- Co$_3$Si [Pm$\bar{3}$m], ferromagnetic: HSE06 (remark: doubtful: it includes the strain energy of another functional's geometry) formation energy from the elements -0.2 eV/atom